Calculated properties

crystal; symmetry; system; measured; functional; static refractive index in the independent-particle approximation; long-wavelength birefringence in the independent-particle approximation
In₄Hg₂SeS₇; R3m; gap: HSE06, wavelength: 589, thickness: 500; -; r2SCAN with independent particles and HSE06's gap, at long wavelengths; 2.73; 0.003
zircon-type lutetium orthophosphate; -; gap: HSE06, wavelength: 589, thickness: 500; refractive index 1.855 (at 589 nm, along c); r2SCAN with independent particles and HSE06's gap, at long wavelengths; 1.76; 0.066
NbOBrCl; C2; gap: HSE06, wavelength: 496, thickness: 500; -; r2SCAN with independent particles and HSE06's gap, at long wavelengths; 2.24; 0.414
Ba₂PBr; R3̄m; gap: G0W0, wavelength: 450, thickness: 500; -; r2SCAN+rVV10 with independent particles and G0W0's gap, at long wavelengths; 2.24; 0.019
Bi₂O₅Se; Cc; gap: HSE06, wavelength: 589, thickness: 500; -; r2SCAN+rVV10 with independent particles and HSE06's gap, at long wavelengths; 2.32; 0.038
LuAs₂P₃; P2₁/m; gap: G0W0, wavelength: 1064, thickness: 500; -; r2SCAN with independent particles and G0W0's gap, at long wavelengths; 3.54; 0.291
Hg₂Cu₃S₂Cl₃; C2/m; gap: HSE06, wavelength: 589, thickness: 500; -; r2SCAN+rVV10 with independent particles and HSE06's gap, at long wavelengths; 2.40; 0.239
LuBa₃Sb₂O₉; Immm; gap: G0W0, wavelength: 297, thickness: 500; -; r2SCAN with independent particles and G0W0's gap, at long wavelengths; 2.05; 0.015
monoclinic germanium monoarsenide; C2/m; gap: HSE06, wavelength: 589, thickness: 500; -; r2SCAN with independent particles and HSE06's gap, at long wavelengths; 3.90; 0.107
LiBiSe₂ (lithium bismuth selenide); R3̄m; gap: HSE06, wavelength: 589, thickness: 500; -; r2SCAN with independent particles and HSE06's gap, at long wavelengths; 3.38; 0.119
BaN₃Cl; P2₁/m; gap: HSE06, wavelength: 589, thickness: 500; -; r2SCAN+rVV10 with independent particles and HSE06's gap, at long wavelengths; 1.87; 0.543
Mn₇CuSi₁₃ (manganese copper silicide); Cc; gap: own, wavelength: 2000, thickness: 500; -; r2SCAN with independent particles and r2SCAN's gap, at long wavelengths; 5.06; 0.370